Calculated properties

Calculations on PbCdSn2Se4 (C2/m) with r2SCAN meta-GGA yield an average volume per atom of 27 A^3/atom.
Calculations on Y2HfO5 (Pnma) with r2SCAN meta-GGA yield a phonon cut-off frequency ν_max of 853 1/cm, a highest LO phonon frequency at Γ of 771 1/cm, an arithmetic mean of the phonon frequencies of 325 1/cm, a Debye temperature Θ_D based on the mean phonon frequency ⟨ω⟩ of 624 K, a largest phonon band gap of 0 1/cm and a zero-point energy correction of 60.5 meV/atom.
With HSE06 + SOC, we obtain for holes in ZnGaAsS (R3m) a S at carrier concentration 1e+18 cm⁻³ and T = 300 K of 369 μV K⁻¹, a S at carrier concentration 1e+19 cm⁻³ and T = 300 K of 189 μV K⁻¹, a S at carrier concentration 1e+20 cm⁻³ and T = 300 K of 84 μV K⁻¹ and a S at carrier concentration 1e+21 cm⁻³ and T = 300 K of 34 μV K⁻¹.
With r²SCAN+U+rVV10, we obtain for Tl2HgMnBr6 (P-1) a Hg–Br nearest-neighbor distance of 2.60 Å, a Mn–Br nearest-neighbor distance of 2.62 Å and a Tl–Br nearest-neighbor distance of 3.29 Å.
Calculations on ordered SrIn0.2Ga0.8 (P4/mmm) with r2SCAN meta-GGA yield a 4p orbital population per Ga atom (occupied states) of 2.6 and a gallium 4p band centre (filled states only, Fermi level at zero) of -1.27 eV.
In experiments on BaTa2O6 (hexagonal, P6/mmm), the density is 7.65 g/cm³ (experimental density). With r2SCAN meta-GGA, we obtain for BaTa2O6 (Pbam) an energy above hull (E_hull) of 0.0 meV/atom, a cohesive energy of the solid of 7.17 eV per atom, a theoretical density of 7.93 g/cm³ and a formation energy per atom including spin-orbit coupling of -3.280 eV per atom.
With HSE06+D3, we obtain for RuIn3 (P42/mnm) a theoretical minimum direct band gap of 1.09 eV, a theoretical E_g^SOC of 0.45 eV, a theoretical density of 8.66 g/cm³ and a formation energy with respect to competing phases of -222 meV/atom.
With r²SCAN, against HSE06's band edges, we obtain for Ta-site Ti (Ti_Ta) in Ca4Ta6O19 (I23) a donor depth below E_c of 3.08 eV, an acceptor ionization energy of 1.20 eV and a depth ΔE of the deepest defect level from the closer of E_c and E_v of 1.20 eV.
With r²SCAN + SOC, we obtain for Tl2CaP4O12 (I-4) an electronic band gap at the r2SCAN+SOC level of 4.50 eV.
With r2SCAN meta-GGA, we obtain for Sr2ZrPt7Ge3 (I-4m2) an average volume per atom of 19 A^3/atom.
Calculations on Na3Nd2DyTe6 (C2/m) with r²SCAN+rVV10 yield an electron effective mass along [010] of 0.40 m₀, an electron effective mass along the a axis of 0.40 m₀ and an electron effective mass perpendicular to the ab plane of 0.58 m₀.
Calculations on Mn3CoP2 (Pmc21) with r2SCAN meta-GGA yield a Co–P nearest-neighbor distance of 2.18 Å and a Mn–P nearest-neighbor distance of 2.22 Å.
With GGA-PBEsol, we obtain for Ag2SiSe3 (Imm2) (remark: without LO-TO splitting) a maximum zone-center phonon frequency (no LO-TO splitting) of 437 1/cm.
With r2SCAN meta-GGA, we obtain for Zr6FeBi2 (10-10) (P-62m) an electron work function of 3.7 eV.
Calculations on CaLa2Pd2 (P4/mbm) with r2SCAN meta-GGA (remark: metallic, and in good metals electrons carry most of the heat) yield a Pugh's ratio B/G of 5.12, a longitudinal elastic wave velocity (v_l) of 3.27 km/s, a transverse speed of sound of 1.29 km/s, a Debye velocity of 1.46 km/s, a T_Debye of 145 K and a lower limit of lattice thermal conductivity of 0.36 W m-1 K-1.
With r²SCAN with HSE06 band edges, we obtain for an O monovacancy (V_O) in Sm2CoScO6 (P21/c) (Wyckoff 4e, x = 0.33, y = 0.03, z = 0.24) (remark: further charges may be stable) an emission FWHM at 300 K for electron capture in charge state +2 of 0.58 eV.
With r²SCAN shifted to the HSE06 gap, we obtain for Ba3NdIrO6 (R-3c) an index of refraction at 589 nm for light polarized perpendicular to the c-axis of 2.17 and an index of refraction for c-polarized light (589 nm) of 2.35.
Calculations on CoIrGe2 (Pmn21) (+2% uniaxial strain along [010], other dimensions held) with GGA-PBEsol yield a lowest zone-center optical phonon frequency (negative if imaginary) of 78.62 1/cm.
Calculations on Y3Te4 (Cmmm) with r2SCAN meta-GGA yield a theoretical density of 5.58 g/cm³, a formation energy with respect to competing phases of -6 meV/atom, a cohesive energy of the solid of 4.74 eV per atom and a DOS(E_F) of 0.29 per eV per atom.
With r2SCAN meta-GGA, we obtain for RbOsF6 (R-3m) an average volume per atom of 16 A^3/atom.
With r2SCAN meta-GGA, we obtain for Ho5Ir2 (C2/c) a rigidity modulus of 25.4 GPa, a Young modulus of 68.5 GPa, a transverse contraction ratio of 0.35, a theoretical density of 11.3 g/cm³, a bulk modulus −V(∂P/∂V) of 75.4 GPa and an A^U of 0.69.
Calculations on Au-site Ba (Ba_Au) in Sm3Au3Bi4 (I-43d) (at the chemical potential limit most favorable to the defect) with r²SCAN+rVV10 with HSE06 band edges yield a formation energy at the VBM for charge state +1 of 5.07 eV, a formation energy at the VBM for charge state 0 of 5.83 eV, a formation energy at the VBM for charge state -1 of 6.37 eV, a formation energy at the VBM for charge state -2 of 7.45 eV and a formation energy at the VBM for charge state -3 of 8.77 eV.
Calculations on TiRh (001) (P4/mmm) (terminated by half a layer of Rh, with Ti beneath) with r2SCAN meta-GGA yield an electron work function of 4.1 eV.
With GGA-PBEsol, we obtain for YPdSn (P-62m) a lowest zone-center optical phonon frequency (negative if imaginary) of 95.46 1/cm.